Computed values

Q: What does r2SCAN+rVV10 give for CsCaBr3 (cesium calcium bromide) in #140?
A: The m*_DOS (electrons) is 0.50 m₀, the effective density of states for electrons at T = 300 K is 8.8e+18 per cm³, the ΔE to next CB is 0.00 eV, the hole effective mass m_h* is 2.0 m₀, the valence band DOS mass is 6.6 m₀ and the effective density of states at the valence band edge at 300 K is 4.3e+20 per cm³.

Task: estimate the r2SCAN result for TiPbLi2O4 in #31.
Answer: m*_DOS (electrons) 1.7 m₀, effective density of states for electrons at T = 300 K 5.6e+19 per cm³, ΔE to next CB 0.00 eV, hole effective mass m_h* 1.6 m₀, valence band DOS mass 6.6 m₀ and effective density of states at the valence band edge at 300 K 4.2e+20 per cm³

Task: estimate the r2SCAN+U result for V2MnCs2O6Br2 in #35.
Answer: m*_DOS (electrons) 15 m₀, effective density of states for electrons at T = 300 K 1.5e+21 per cm³, energy difference from the first conduction band to the next with the same spin 0.01 eV, hole effective mass m_h* 12 m₀, valence band DOS mass 12 m₀ and effective density of states at the valence band edge at 300 K 1e+21 per cm³

Task: estimate the r2SCAN+rVV10 result for C17H17BrClNO3 in #2.
Answer: m*_DOS (electrons) 2.7 m₀, effective density of states for electrons at T = 300 K 1.1e+20 per cm³, ΔE to next CB 0.25 eV, hole effective mass m_h* 30 m₀, valence band DOS mass 12 m₀ and effective density of states at the valence band edge at 300 K 1e+21 per cm³

Task: estimate the r2SCAN+rVV10 result for GaKCs2As2 in #72.
Answer: m*_DOS (electrons) 0.19 m₀, effective density of states for electrons at T = 300 K 2e+18 per cm³, ΔE to next CB 0.44 eV, hole effective mass m_h* 1.2 m₀, valence band DOS mass 2.4 m₀ and effective density of states at the valence band edge at 300 K 9.6e+19 per cm³

Q: What does r2SCAN give for Na4Ga3Ge3O12I in P-43n?
A: The m*_DOS (electrons) is 0.42 m₀, the effective density of states for electrons at T = 300 K is 6.9e+18 per cm³, the ΔE to next CB is 1.70 eV, the valence band DOS mass is 39 m₀, the effective density of states at the valence band edge at 300 K is 6.1e+21 per cm³ and the valence-band separation E_v1 − E_v2 is 0.00 eV.

Q: What does r2SCAN+rVV10 give for PdCeI6 in #162?
A: The m*_DOS (electrons) is 22 m₀, the effective density of states for electrons at T = 300 K is 2.6e+21 per cm³, the energy difference from the first conduction band to the next with the same spin is 0.01 eV, the hole effective mass m_h* is 4.4 m₀, the valence band DOS mass is 7.1 m₀ and the effective density of states at the valence band edge at 300 K is 4.7e+20 per cm³.

Task: estimate the r2SCAN result for AgInP2O7 (silver indium diphosphate) in #14.
Answer: m*_DOS (electrons) 0.46 m₀, effective density of states for electrons at T = 300 K 7.9e+18 per cm³, ΔE to next CB 1.63 eV, hole effective mass m_h* 11 m₀, valence band DOS mass 9.5 m₀ and effective density of states at the valence band edge at 300 K 7.3e+20 per cm³

Q: What does r2SCAN+U give for gamma-manganese dioxide in #12?
A: The m*_DOS (electrons) is 0.62 m₀, the effective density of states for electrons at T = 300 K is 1.2e+19 per cm³, the energy difference from the first conduction band to the next with the same spin is 0.83 eV, the energy distance to the bottom of the conduction band of opposite spin is 0.31 eV, the hole effective mass m_h* is 3.1 m₀ and the valence band DOS mass is 2.7 m₀.

Q: What does r2SCAN give for Rh3NaRb2F12 in #166?
A: The m*_DOS (electrons) is 14 m₀, the effective density of states for electrons at T = 300 K is 1.3e+21 per cm³, the ΔE to next CB is 0.00 eV, the hole effective mass m_h* is 8.7 m₀, the valence band DOS mass is 19 m₀ and the effective density of states at the valence band edge at 300 K is 2e+21 per cm³.

Task: estimate the r2SCAN result for Zn2BaRb3F9 in #164.
Answer: m*_DOS (electrons) 0.51 m₀, effective density of states for electrons at T = 300 K 9.1e+18 per cm³, ΔE to next CB 1.73 eV, hole effective mass m_h* 1.9 m₀, valence band DOS mass 3.2 m₀ and effective density of states at the valence band edge at 300 K 1.4e+20 per cm³

Q: What does r2SCAN+rVV10 give for K3ErY2Se6 in C2/m?
A: The m*_DOS (electrons) is 1.4 m₀, the effective density of states for electrons at T = 300 K is 4.1e+19 per cm³, the ΔE to next CB is 0.37 eV, the hole effective mass m_h* is 0.70 m₀, the valence band DOS mass is 1.4 m₀ and the effective density of states at the valence band edge at 300 K is 4e+19 per cm³.

Task: estimate the r2SCAN+U result for Fe3Ba4O10 in #64.
Answer: m*_DOS (electrons) 10 m₀, effective density of states for electrons at T = 300 K 7.9e+20 per cm³, energy difference from the first conduction band to the next with the same spin 0.00 eV, energy distance to the bottom of the conduction band of opposite spin 0.62 eV, hole effective mass m_h* 7.7 m₀ and valence band DOS mass 8.6 m₀

Task: estimate the r2SCAN+rVV10 result for ordered RbBa0.5Sr0.5Cl3 in #14.
Answer: m*_DOS (electrons) 0.43 m₀, effective density of states for electrons at T = 300 K 7.1e+18 per cm³, ΔE to next CB 0.71 eV, hole effective mass m_h* 7.6 m₀, valence band DOS mass 12 m₀ and effective density of states at the valence band edge at 300 K 1.1e+21 per cm³

Q: What does r2SCAN give for AgNaP2O6 in #15?
A: The m*_DOS (electrons) is 0.54 m₀, the effective density of states for electrons at T = 300 K is 9.9e+18 per cm³, the ΔE to next CB is 2.69 eV, the hole effective mass m_h* is 5.8 m₀, the valence band DOS mass is 6.6 m₀ and the effective density of states at the valence band edge at 300 K is 4.3e+20 per cm³.

Task: estimate the r2SCAN+U result for BaMn3P4O14 in #14.
Answer: m*_DOS (electrons) 0.31 m₀, effective density of states for electrons at T = 300 K 4.2e+18 per cm³, energy difference from the first conduction band to the next with the same spin 0.89 eV, energy distance to the bottom of the conduction band of opposite spin 0.21 eV, hole effective mass m_h* 10 m₀ and valence band DOS mass 6.4 m₀

Q: What does r2SCAN give for PbGd2F8 in C2/m?
A: The m*_DOS (electrons) is 9.7 m₀, the effective density of states for electrons at T = 300 K is 7.6e+20 per cm³, the energy difference from the first conduction band to the next with the same spin is 0.01 eV, the hole effective mass m_h* is 8.0 m₀, the valence band DOS mass is 18 m₀ and the effective density of states at the valence band edge at 300 K is 1.9e+21 per cm³.

Q: What does r2SCAN give for CaCsP3O9 in #62?
A: The m*_DOS (electrons) is 0.56 m₀, the effective density of states for electrons at T = 300 K is 1e+19 per cm³, the ΔE to next CB is 0.72 eV, the hole effective mass m_h* is 6.5 m₀, the valence band DOS mass is 16 m₀ and the effective density of states at the valence band edge at 300 K is 1.7e+21 per cm³.

Q: What does r2SCAN give for Ruddlesden–Popper Zr2Ba3O7?
A: The m*_DOS (electrons) is 1.1 m₀, the effective density of states for electrons at T = 300 K is 3e+19 per cm³, the ΔE to next CB is 0.14 eV, the hole effective mass m_h* is 3.7 m₀, the valence band DOS mass is 7.0 m₀ and the effective density of states at the valence band edge at 300 K is 4.6e+20 per cm³.

Q: What does r2SCAN give for Mo2AgSbO8 in #82?
A: The m*_DOS (electrons) is 5.9 m₀, the effective density of states for electrons at T = 300 K is 3.6e+20 per cm³, the ΔE to next CB is 0.56 eV, the hole effective mass m_h* is 2.6 m₀, the valence band DOS mass is 5.6 m₀ and the effective density of states at the valence band edge at 300 K is 3.3e+20 per cm³.

Q: What does r2SCAN+rVV10 give for ordered Cs0.8Rb0.2H in #166?
A: The m*_DOS (electrons) is 1.1 m₀, the effective density of states for electrons at T = 300 K is 3e+19 per cm³, the ΔE to next CB is 0.30 eV, the hole effective mass m_h* is 0.87 m₀, the valence band DOS mass is 1.5 m₀ and the effective density of states at the valence band edge at 300 K is 4.6e+19 per cm³.

Task: estimate the r2SCAN+rVV10 result for NpAg2Na2Te4 in #12.
Answer: m*_DOS (electrons) 5.1 m₀, effective density of states for electrons at T = 300 K 2.9e+20 per cm³, energy difference from the first conduction band to the next with the same spin 0.00 eV, hole effective mass m_h* 0.69 m₀, valence band DOS mass 1.4 m₀ and effective density of states at the valence band edge at 300 K 4.1e+19 per cm³

Q: What does r2SCAN+rVV10 give for C12H28Cl2CuN4O10 in #2?
A: The m*_DOS (electrons) is 17 m₀, the effective density of states for electrons at T = 300 K is 1.8e+21 per cm³, the energy difference from the first conduction band to the next with the same spin is 2.85 eV, the energy distance to the bottom of the conduction band of opposite spin is 2.83 eV, the valence band DOS mass is 16 m₀ and the effective density of states at the valence band edge at 300 K is 1.7e+21 per cm³.

Q: What does r2SCAN+U give for V2CdO4 in #88?
A: The m*_DOS (electrons) is 19 m₀, the effective density of states for electrons at T = 300 K is 2.1e+21 per cm³, the energy difference from the first conduction band to the next with the same spin is 0.04 eV, the hole effective mass m_h* is 8.8 m₀, the valence band DOS mass is 13 m₀ and the effective density of states at the valence band edge at 300 K is 1.2e+21 per cm³.